When BiCa4SbS (I4mm) is calculated with r2SCAN+rVV10 (remark: has imaginary modes; without LO-TO splitting), the highest-frequency Γ mode without LO–TO splitting is 429 1/cm. We ran r2SCAN+U on FeCo4La2Sr3O15 (P1) and found that its Bader volume averaged over Sr sites is 15.0 Å3, its Bader volume averaged over La sites is 17.1 Å3, its Bader volume averaged over Co sites is 6.9 Å3, its Bader volume averaged over Fe sites is 6.8 Å3 and its Bader volume averaged over O sites is 11.4 Å3. When alpha-KHF2 (I4/mcm) is calculated with revPBE (remark: the highest of several in any direction), the long-wavelength LO phonon frequency ωLO is 1644 1/cm. We ran HSE on a (10-1) slab of Bi3PS3 (P21/m) (top layer S, then S and Bi, from the bulk band edges) and found that its surface ionisation energy is 5.69 eV. We ran GGA-PBEsol on Zn substituting for Pb in rock-salt PbTe (Fm-3m) (1 in 16) and found that its substitution energy is 0.73 eV. We ran r²SCAN on a neutral Ca vacancy (7-fold site) in Ca5InSi2 (Fmmm) (32-atom cell, from the pure elements) and found that its formation energy E_f is 2.42 eV. When AlPd2Ta (P63/mmc) is calculated with MS-B86bl (remark: doubtful: it includes the strain energy of another functional's geometry), the formation enthalpy is -0.53 eV/atom. We ran r²SCAN on Na2HgO2 (I4/mmm) and found that its energy above the hull (EAH) is 0.0 meV/atom, its cohesive energy of the solid is 2.87 eV/atom, its calculated density is 6.06 g/cm3 and its formation energy with SOC is -1.221 eV/atom. When AgMn3C4O12 (R32) is calculated with r2SCAN+U, the atomic volume is 10.8 Å3/atom. When Ba2(BO3)Br (P-3m1) is calculated with r²SCAN, the average Bader charge of Ba is 1.59 e, the average Bader charge of B is 2.39 e, the average Bader charge of O is -1.59 e and the average Bader charge of Br is -0.81 e. When a (0001) slab of Ta4C3S2 (R3m) is calculated with r²SCAN, the E_surf is 0.05 J m-2. When ThFeSi (I41md) is calculated with r²SCAN, the shear modulus of elasticity is 45 GPa and the E-modulus is 117 GPa. We ran r2SCAN with spin–orbit coupling on Sc3O7As (R3m) and found that its SOC-induced valence-band spin splitting is 4 meV and its spin-splitting energy ΔE (CB) is 0.00 meV. When a (11-1) slab of Bi2Pb3Te6 (C2/m) is calculated with r²SCAN, the E_surf is 0.20 J m-2. We ran r²SCAN on a (10-11) slab of α-Ga2O3 (R-3c) (top layer O, then Ga) and found that its perpendicular relaxation of the outermost oxygen atoms away from the slab's central plane is 0.14 Å. When ThCu2Ba2S5 (C2/m) is calculated with r2SCAN with spin–orbit coupling (remark: The undoped crystal's own electrons and holes change the coefficient by 10 μV/K or more up to 10¹⁸ per cm³ at 900 K, and the second set's often at heavier doping and lower temperature too. Those values hang on the gap, and on giving electrons and holes the same relaxation time. r2SCAN usually makes a gap too narrow), the equilibrium electron-hole pair density of the undoped crystal at 600 K is 2.7e+15 per cm³ and the equilibrium electron-hole pair density of the undoped crystal at 900 K is 1.9e+17 per cm³.